DFT results

hexagonal MgCuSn (space group P63mc, No. 186) by r2SCAN → distance between the nearest copper and tin atoms 2.66 angstrom, distance between the nearest magnesium and copper atoms 2.70 angstrom
Ga2AsSb (001)/Ti3Au interface by r2SCAN with HSE06 band edges (remark: this method failed its lab check) → Schottky barrier Φn 0.04 eV, Schottky barrier Φp 0.37 eV
cubic MnGa4 (space group Im-3m, No. 229) by r2SCAN → elastic stiffness constant C11 168 GPa, elastic stiffness constant C12 49.1 GPa, elastic stiffness constant C44 71.6 GPa
monoclinic TiPd8In2 (space group C2/m, No. 12) by r2SCAN → interband contribution to ε2 at 0.5 eV 93, interband contribution to ε2 at 0.75 eV 60, interband contribution to ε2 at 1 eV 38, interband contribution to ε2 at 1.25 eV 34, interband contribution to ε2 at 1.5 eV 37, interband contribution to ε2 at 2 eV 30
orthorhombic hafnium disilicide (001) on top of trigonal lanthanum oxide (01-11) by r2SCAN+rVV10 → closest atomic contact across the interface 1.80 angstrom, interface dipole Δ 2.29 eV
tetragonal Fe2Co2Ni2GaAl (space group P-4m2, No. 115) by r2SCAN (remark: metallic, and in good metals electrons carry most of the heat) → ratio of bulk modulus to shear modulus 2.11, vl 6.14 km s⁻¹, S-wave velocity VS 3.31 km s⁻¹, average speed of sound 3.69 km s⁻¹, Debye temperature 484 K, κph,min 1.4 W m-1 K-1
germanium, Bi_Ge–Bi_Ge pair by HSE06 → binding energy of the complex for p-type limit, EF = Ev (energy cost of separating the pair) -0.35 eV, binding energy of the complex for EF = Ev + Eg/2 (energy cost of separating the pair) -0.35 eV, binding energy of the complex for n-type limit, EF = Ec (energy cost of separating the pair) 0.24 eV, binding energy of the complex for neutral defects (energy cost of separating the pair) 0.24 eV
ZnS (space group P63mc) by r2SCAN → max. longitudinal piezo coefficient e 0.16 C/m², longitudinal d_max 1.6 pC/N, maximum shear piezoelectric response d_shear 2.5 pC/N, magnitude of the hydrostatic piezoelectric coefficient dh 0.0 pC/N, longitudinal piezoelectric g constant maximised over direction 20.6 mV m/N, maximum thickness-mode electromechanical coupling coefficient k_t² 0.2 %
Hf(CO3)2 (space group I-42d) by r2SCAN+rVV10 → calculated bandgap 5.51 eV
tetragonal carbon dioxide (space group P42/mnm, No. 136) by HSE06+D3(BJ) → calculated direct band gap 8.788 eV
monoclinic C6H2N6O2 (space group P21/c, No. 14) by r2SCAN+rVV10 → magnitude of the O quadrupole coupling constant 11.0 MHz, highest-frequency O NQR line 3.27 MHz
cubic Sn7C (space group P-43m, No. 215), +4.5% shear deformation between [001] and [110] by PET-MAD-S 1.6 (machine-learned potential) → lowest ω_opt(Γ) (< 0 if imaginary) 50.39 cm⁻¹
rhombohedral Bi3InTe6 (space group R3m, No. 160) by r2SCAN+rVV10 → elastic shear modulus 10 GPa, E-modulus 27 GPa
rock-salt indium monotelluride (110)/rhombohedral RbHoO2 (10-14) by r2SCAN+rVV10 with HSE06 band edges (remark: this method failed a lab check: a barrier's change between two metals on one substrate; 4f levels left out) → Schottky barrier Φn 2.96 eV, Schottky barrier Φp 2.10 eV
Cu2PdSnSe4 (space group I-42m) by r2SCAN → electric field gradient Vzz at Cu -1.39 ×10²¹ V/m², EFG asymmetry parameter η at the Cu site 0.00, magnitude of the Cu quadrupole coupling constant 7.40 MHz, highest-frequency Cu NQR line 3.70 MHz, electric field gradient Vzz at Sn -3.00 ×10²¹ V/m², EFG asymmetry parameter η at the Sn site 0.00
orthorhombic HgMnS2 (space group Pna21, No. 33) by r2SCAN → bulk modulus 59 GPa
monoclinic ordered In0.75Al0.25N (space group Cm, No. 8), point defect Fe_In, site at 0 0 0, multiplicity 2, Wyckoff letter a by r2SCAN with HSE06 band edges → trap depth Ec − Et (2+/+) 1.18 eV, trap level Et − Ev (+/0) 0.65 eV, trap depth Ec − Et (+/0) 0.76 eV
tetragonal aluminum nitride (space group P42/mnm, No. 136), point defect V_N by r2SCAN with HSE06 band edges → trap level Et − Ev (3+/2+) 0.51 eV, trap depth Ec − Et (3+/2+) 4.69 eV, trap level Et − Ev (2+/+) 0.89 eV, trap depth Ec − Et (2+/+) 4.32 eV, trap level Et − Ev (+/0) 4.09 eV, trap depth Ec − Et (+/0) 1.12 eV
amorphous Si94Al6 oxynitride with 85% N by r2SCAN with HSE06's shift (remark: a learned potential made the glass) → calculated Tauc optical gap 4.468 eV, refractive index at a wavelength of 633 nm 1.948
tetragonal La2CoAgN (space group P4/mmm, No. 123) by r2SCAN → bare plasma frequency ωpl 3.21 eV, √⟨v_F²⟩ 3.67 ×10⁵ m/s, ρ0λ product 19.0 ×10⁻¹⁶ Ω m², smallest principal plasma frequency 2.84 eV, ωp,max 3.85 eV, ρλ along the most favorable axis 12.9 ×10⁻¹⁶ Ω m²
monoclinic Nb2Se3 (10-1) on top of cubic LaNi2 (100) by r2SCAN+rVV10 → W_sep 1.69 J/m2, closest atomic contact across the interface 2.29 angstrom, work function difference (Nb2Se3 minus LaNi2) 1.42 eV
tetragonal Ba2MnF6 (space group I4/mmm, No. 139) by HSE06 → max abs(m) in Mn atomic spheres 4.18 μB
Mg2CdZnS4 (space group P3m1), +2.4% biaxial strain in the (0001) plane by HSE06 → cell volume per atom 23.3 Å^3/atom
orthorhombic USeS (space group Pnma, No. 62) by HSE06 → calculated minimum direct band gap 0.54 eV